As measured, URhAl (ZrNiAl type, P-62m, Z = 3) is found to have a volume of the conventional unit cell of 168.8 Å³.